Calculated properties

Compound & Space group & Method & Result & experiment \\
\hline
AgGaTeSe & Pna2$_{1}$ & r2SCAN+rVV10 & crystallographic density D$_{x}$ 5.86 g/cm³; formation energy with respect to competing phases 19 meV per atom; cohesive energy (E$_{coh}$) 3.24 eV atom⁻¹ & - \\
ZnGeAs$_{2}$ & P$\bar{4}$m2 & rev-vdW-DF2 & crystallographic density D$_{x}$ 5.19 g/cm³; formation energy with respect to competing phases 23 meV per atom & ZnGeAs2 (I-42d): density = 5.26 g/cm³ (298 K, pycnometry) \\
Y(OH)3 & P21 & r2SCAN+rVV10 & crystallographic density D$_{x}$ 3.92 g/cm³; cohesive energy (E$_{coh}$) 4.96 eV atom⁻¹ & Y(OH)3 (hexagonal, P63/m): density = 3.81 g/cm³ \\
LiNiAl$_{2}$ & Fm$\bar{3}$m & PBE & crystallographic density D$_{x}$ 3.89 g/cm³; formation energy with respect to competing phases -26 meV per atom; cohesive energy (E$_{coh}$) 3.78 eV atom⁻¹; DOS(E$_{F}$) 0.26 per eV per atom & - \\
LuRuZn$_{2}$ & Fm$\bar{3}$m & r²SCAN & crystallographic density D$_{x}$ 10.49 g/cm³; cohesive energy (E$_{coh}$) 3.59 eV atom⁻¹; DOS(E$_{F}$) 1.11 per eV per atom & - \\
trigonal Mg$_{3}$As$_{2}$ & - & r2SCAN+rVV10 & crystallographic density D$_{x}$ 3.52 g/cm³; formation energy with respect to competing phases 20 meV per atom; cohesive energy (E$_{coh}$) 3.07 eV atom⁻¹ & Mg3As2 (phase not stated): density = 3.15 g/cm³ (298 K) \\
MgMn$_{2}$Sb$_{2}$ & P$\bar{3}$m1 & r2SCAN+rVV10 & crystallographic density D$_{x}$ 5.28 g/cm³; cohesive energy (E$_{coh}$) 3.11 eV atom⁻¹ & - \\
Li8N2Te & I41md & r²SCAN & crystallographic density D$_{x}$ 2.68 g/cm³; cohesive energy (E$_{coh}$) 2.90 eV atom⁻¹ & - \\